DFT results

According to r2SCAN+rVV10, Y4AlTe3 (space group Cmmm) has a mean net atomic charge of Y from Bader analysis of 1.60 e, a mean net atomic charge of Al from Bader analysis of -1.94 e and a mean net atomic charge of Te from Bader analysis of -1.49 e.
At the r2SCAN+U level, Zn3Ni5Fe16O32 (space group #1) shows an energy above the convex hull of 9 meV per atom and a density ρ of 5.32 g/cm3.
According to r2SCAN, Sr2Al3Si (space group #166) has an abs(CQ) for Al of 6.43 MHz, a highest nuclear quadrupole resonance frequency of aluminum of 1.82 MHz, a principal EFG component Vzz at the Si site of 3.30 ×10²¹ V/m² and a (Vxx − Vyy)/Vzz at the Si site of 0.00.
At the PBEsol+DMFT at 600 K with a fixed double counting, paramagnetic level, Cr3AlC2 MAX phase (double counting: fixed, bands: pbesol, kelvin: 600) shows an Eg (DMFT, paramagnetic) of 0.0 eV, an effective mass enhancement from dynamical mean-field theory of 1.56, a DMFT Sommerfeld coefficient per mole of formula units of 23.1 mJ/(mol K²), a DMFT long-time local moment along one axis in the paramagnetic state, maximum over sites of 0.56 μ_B and a largest unscreened (instantaneous) local moment along one axis within DMFT of 1.986 μ_B.
At the r2SCAN level, non-crystalline Ta0.74Si0.18Ge0.08O2.37 (remark: a learned potential made the glass) shows a DC dielectric constant of 13.300.
According to r2SCAN+U, RbIn2PuI6 (space group #146) has a mean net atomic charge of Rb from Bader analysis of 0.85 e, a mean net atomic charge of In from Bader analysis of 0.66 e, a mean net atomic charge of Pu from Bader analysis of 1.80 e and a mean net atomic charge of I from Bader analysis of -0.66 e.
According to r2SCAN, K3SbO3 (space group #198) has a calculated direct gap Eg^dir of 3.71 eV and a bandgap calculated with spin–orbit coupling (SOC) of 3.70 eV.
According to HSE06, Ba3LaFe2O9 (space group P-3m1) has an average DOS within approximately ±0.4 eV of the Fermi level of 0.117 states/eV per atom, a spin polarization P close to the Fermi level of 99.89 % and a largest single-site spin moment (m_max) of 3.341 μ_B.
According to PBEsol, CuGaZn (space group P4/nmm) (on the lattice of CuGaAl) has an average DOS within approximately ±0.2 eV of the Fermi level of 0.338 states/eV per atom, a free-carrier plasma energy averaged over all directions of 8.660 eV, a Drude ħω_p (ab-plane component) of 8.930 eV, a c-axis unscreened plasma energy of 8.093 eV, a product of resistivity and electron mean free path, averaged over directions of 8.066 10⁻¹⁶ Ω m² and a ρλ figure of merit for basal-plane transport of 7.569 10⁻¹⁶ Ω m².
At the r2SCAN + spin-orbit coupling level, electron carriers in pyrochlore Nd2Pt2O7 (remark: The undoped crystal's own electrons and holes change the coefficient by 10 μV/K or more up to 10¹⁸ per cm³ at 900 K, and the second set's often at heavier doping and lower temperature too. Those values hang on the gap, and on giving electrons and holes the same relaxation time. r2SCAN usually makes a gap too narrow. In the DFT code and without spin-orbit coupling, HSE06 gives these bands a gap of 2.67 eV) shows a 600 K Seebeck coefficient when doped to 1e+18 carriers per cubic centimeter of -638 μV K⁻¹, a 600 K Seebeck coefficient when doped to 1e+19 carriers per cubic centimeter of -441 μV K⁻¹, a 600 K Seebeck coefficient when doped to 1e+20 carriers per cubic centimeter of -247 μV K⁻¹ and a 600 K Seebeck coefficient when doped to 1e+21 carriers per cubic centimeter of -87 μV K⁻¹.
According to r2SCAN+rVV10 shifted to the HSE06 gap, RbPaTe2Cl (space group #11) has a calculated absorption onset relative to the band gap of 0.13 eV, a direct absorption onset at α = 10 μm⁻¹ of 3.75 eV, an α_direct at λ = 589 nm of 0.00 per μm and a theoretical maximum power conversion efficiency of a 0.5 μm thick solar cell from direct absorption of 10.4 %.
At the PBEsol level, the (10-10) surface of ZrRhGa (space group P-62m) (6.2 Å film) shows a work function Φ of 4.0 eV.
At the DSH level, Li3AgI4 (space group #7) shows a calculated E_gap of 5.6 eV.
At the the study of doping limits (r2SCAN, against HSE06's band edges) level, Ba3As2P (space group P-62m) shows a depth of the n-type pinning level below the bottom of the conduction band of -0.09 eV, a p-type doping limit relative to the valence band maximum of -0.36 eV and a lesser of the p-type doping limit above EV and the n-type doping limit below EC of -0.36 eV.
At the r2SCAN+U level, nickel(II) niobate (space group #136) shows an energy above the convex hull of 30 meV per atom and a density ρ of 5.55 g/cm3.
According to r2SCAN+rVV10, Ba2AlBiAs (space group #11) has a D(EF) of 0.39 per eV per atom.